Calculated properties

compound; symmetry; system; functional; result
half-Heusler TaCoSn; -; element: Sn; PBEsol, harmonic; "edge ratio ν_high/ν_low of the lowest-frequency vibrational band gap calculated with PBEsol (1 if no gap opens) 1.15; ZPE (PBEsol) 34.4 meV per atom; vibrational entropy at 298 K (PBEsol) 92.1 J/(mol K); PBEsol harmonic phonon heat capacity CV at 298 K 69.6 J/(mol K); mean vibration frequency ⟨ω⟩ of tin atoms with the PBEsol functional 168 cm^-1; Sn RMS thermal displacement per Cartesian direction at 298 K from PBEsol 0.060 Å"
Sr3Pd2As2; Immm, no. 71; -; PBEsol, harmonic; "edge ratio ν_high/ν_low of the lowest-frequency vibrational band gap calculated with PBEsol (1 if no gap opens) 1.14; ZPE (PBEsol) 19.9 meV per atom; vibrational entropy at 298 K (PBEsol) 316.4 J/(mol K)"
NaBeF3; P21/c, no. 14; element: Be; PBEsol, harmonic; "edge ratio ν_high/ν_low of the lowest-frequency vibrational band gap calculated with PBEsol (1 if no gap opens) 1.02; ZPE (PBEsol) 64.8 meV per atom; vibrational entropy at 298 K (PBEsol) 114.5 J/(mol K); PBEsol harmonic phonon heat capacity CV at 298 K 96.5 J/(mol K); mean vibration frequency ⟨ω⟩ of beryllium atoms with the PBEsol functional 688 cm^-1; Be RMS thermal displacement per Cartesian direction at 298 K from PBEsol 0.116 Å"
SrInPbH; P3m1; element: Sr; PBEsol, harmonic; "edge ratio ν_high/ν_low of the lowest-frequency vibrational band gap calculated with PBEsol (1 if no gap opens) 1.24; ZPE (PBEsol) 44.9 meV per atom; vibrational entropy at 298 K (PBEsol) 157.2 J/(mol K); mean vibration frequency ⟨ω⟩ of strontium atoms with the PBEsol functional 83 cm^-1; mean force constant of Sr (PBEsol) 40 N/m; Sr RMS thermal displacement per Cartesian direction at 0 K from PBEsol 0.0529 Å"
Be2BPN4; I-4, no. 82; -; PBEsol, harmonic; "edge ratio ν_high/ν_low of the lowest-frequency vibrational band gap calculated with PBEsol (1 if no gap opens) 1; ZPE (PBEsol) 129.1 meV per atom; vibrational entropy at 298 K (PBEsol) 45.6 J/(mol K)"
LaCF; C2/m; -; PBEsol, harmonic; "edge ratio ν_high/ν_low of the lowest-frequency vibrational band gap calculated with PBEsol (1 if no gap opens) 1.05; ZPE (PBEsol) 55.6 meV per atom; vibrational entropy at 298 K (PBEsol) 78.0 J/(mol K); PBEsol harmonic phonon heat capacity CV at 298 K 62.7 J/(mol K)"
orthorhombic LiMnO2; -; -; PBEsol, harmonic; "edge ratio ν_high/ν_low of the lowest-frequency vibrational band gap calculated with PBEsol (1 if no gap opens) 1; ZPE (PBEsol) 64.9 meV per atom; vibrational entropy at 298 K (PBEsol) 73.2 J/(mol K)"
CsBa2LuS4; Cmmm, no. 65; -; PBEsol, harmonic; "edge ratio ν_high/ν_low of the lowest-frequency vibrational band gap calculated with PBEsol (1 if no gap opens) 1; ZPE (PBEsol) 25.8 meV per atom; vibrational entropy at 298 K (PBEsol) 312.0 J/(mol K); PBEsol harmonic phonon heat capacity CV at 298 K 190.4 J/(mol K)"
CaSn3; Pm-3m; -; PBEsol, harmonic; "edge ratio ν_high/ν_low of the lowest-frequency vibrational band gap calculated with PBEsol (1 if no gap opens) 1.41; ZPE (PBEsol) 18.6 meV per atom; vibrational entropy at 298 K (PBEsol) 183.6 J/(mol K)"
Lu3YMg2B4; P-3m1, no. 164; element: Y; PBEsol, harmonic; "edge ratio ν_high/ν_low of the lowest-frequency vibrational band gap calculated with PBEsol (1 if no gap opens) 1.66; ZPE (PBEsol) 55.5 meV per atom; vibrational entropy at 298 K (PBEsol) 260 J/(mol K); mean vibration frequency ⟨ω⟩ of yttrium atoms with the PBEsol functional 101 cm^-1; mean force constant of Y (PBEsol) 65 N/m"
ordered Zr2.5Ti0.5O; P2221, no. 17; -; PBEsol, harmonic; "edge ratio ν_high/ν_low of the lowest-frequency vibrational band gap calculated with PBEsol (1 if no gap opens) 1.45; ZPE (PBEsol) 44.1 meV per atom; vibrational entropy at 298 K (PBEsol) 107.2 J/(mol K)"
CsNaPO3F; P21/m, no. 11; -; PBEsol, harmonic; "edge ratio ν_high/ν_low of the lowest-frequency vibrational band gap calculated with PBEsol (1 if no gap opens) 1.16; ZPE (PBEsol) 67.2 meV per atom; vibrational entropy at 298 K (PBEsol) 196.7 J/(mol K)"
3R-CuInO2; -; element: Cu; PBEsol, harmonic; "edge ratio ν_high/ν_low of the lowest-frequency vibrational band gap calculated with PBEsol (1 if no gap opens) 1.11; ZPE (PBEsol) 56.5 meV per atom; vibrational entropy at 298 K (PBEsol) 98.8 J/(mol K); PBEsol harmonic phonon heat capacity CV at 298 K 80.8 J/(mol K); mean vibration frequency ⟨ω⟩ of copper atoms with the PBEsol functional 158 cm^-1; Cu RMS thermal displacement per Cartesian direction at 298 K from PBEsol 0.121 Å"
LiGe; P4/mmm; -; PBEsol, harmonic; "edge ratio ν_high/ν_low of the lowest-frequency vibrational band gap calculated with PBEsol (1 if no gap opens) 1.21; ZPE (PBEsol) 39.7 meV per atom; vibrational entropy at 298 K (PBEsol) 58.2 J/(mol K); PBEsol harmonic phonon heat capacity CV at 298 K 45.0 J/(mol K)"
ThSbN; P4/nmm, no. 129; -; PBEsol, harmonic; "edge ratio ν_high/ν_low of the lowest-frequency vibrational band gap calculated with PBEsol (1 if no gap opens) 1.68; ZPE (PBEsol) 40.2 meV per atom; vibrational entropy at 298 K (PBEsol) 97.2 J/(mol K)"
Hf2CoCuSn2; I-42d, no. 122; element: Sn; PBEsol, harmonic; "edge ratio ν_high/ν_low of the lowest-frequency vibrational band gap calculated with PBEsol (1 if no gap opens) 1.08; ZPE (PBEsol) 29.9 meV per atom; vibrational entropy at 298 K (PBEsol) 202.8 J/(mol K); mean vibration frequency ⟨ω⟩ of tin atoms with the PBEsol functional 151 cm^-1; mean force constant of Sn (PBEsol) 174 N/m; Sn RMS thermal displacement per Cartesian direction at 0 K from PBEsol 0.0326 Å"